Calculated properties

HSE06 predicts that tetragonal barium manganese arsenide (No. 139) has a net moment per formula unit of 0.00 μB. r²SCAN predicts that monoclinic Sr2Pd6Sb (No. 12) has a net moment per formula unit of 0.00 μB. r²SCAN+rVV10 predicts that Ti3PdZn2 (P4mm) (remark: the magnetic order is undecided) has a net moment per formula unit of 0.22 μB. r²SCAN gives orthorhombic MoPt2 (No. 71) a net moment per formula unit of 0.00 μB. r²SCAN predicts that orthorhombic Ba3Al2 (No. 65) has a net moment per formula unit of 0.22 μB. r²SCAN predicts that CoNb4S4 (C2/m) (remark: the magnetic order is undecided) has a net moment per formula unit of 0.00 μB. r²SCAN predicts that orthorhombic Mn14FeSn (No. 38) (remark: another spin order may be lower) has a net moment per formula unit of 55.15 μB. PBE predicts that trigonal CdMnS2 (No. 156) (remark: not the ground state) has a net moment per formula unit of 5.0 μB.